Q: What does DFT (r2SCAN) give for the Se_{As}–B_{Ga} complex in ZB GaAs?
A: The lowest energy found relative to the nearest-neighbour configuration for defects 4.7 Å apart in charge state +1 is -0.24 eV.

Task: estimate the DFT (r2SCAN) result for the O_{P}–O_{P} complex in zinc-blende GaP.
Answer: lowest energy found relative to the nearest-neighbour configuration for defects 5.45 Å apart in charge state +2 0.29 eV

Task: estimate the DFT (r2SCAN) result for the In_{Si}–Ge_{Si} complex in Si-I.
Answer: lowest energy found relative to the nearest-neighbour configuration for defects 3.85 Å apart in charge state -1 0.05 eV, lowest energy found relative to the nearest-neighbour configuration for defects 4.52 Å apart in charge state -1 0.02 eV and lowest energy found relative to the nearest-neighbour configuration for defects 5.45 Å apart in charge state -1 0.03 eV

Q: What does DFT (r2SCAN) give for the Zn_{Ga}–F_{N} complex in wurtzite GaN?
A: The lowest energy found relative to the nearest-neighbour configuration for defects 3.23 Å apart in charge state +1 is 0.66 eV, the lowest energy found relative to the nearest-neighbour configuration for defects 3.73 Å apart in charge state +1 is 0.76 eV, the lowest energy found relative to the nearest-neighbour configuration for defects 3.74 Å apart in charge state +1 is 0.77 eV and the lowest energy found relative to the nearest-neighbour configuration for defects 4.54 Å apart in charge state +1 is 0.78 eV.

Task: estimate the DFT (r2SCAN) result for the Y_{Al}–Mg_{Al} complex in alpha-Al2O3.
Answer: lowest energy found relative to the nearest-neighbour configuration for defects 3.85 Å apart in charge state -1 -0.10 eV

Q: What does DFT (r2SCAN) give for In on Zn's site next to N on Se's site in zinc-blende ZnSe in F-43m?
A: The lowest energy found relative to the nearest-neighbour configuration for defects 4.7 Å apart in charge state 0 is 0.31 eV.

Task: estimate the DFT (r2SCAN) result for the v_{O}–Al_{Ti} complex in anatase TiO2 in I41/amd, no. 141.
Answer: lowest energy found relative to the nearest-neighbour configuration for defects 3.87 Å apart in charge state +1 0.26 eV, lowest energy found relative to the nearest-neighbour configuration for defects 4.24 Å apart in charge state +1 0.34 eV and lowest energy found relative to the nearest-neighbour configuration for defects 4.27 Å apart in charge state +1 0.36 eV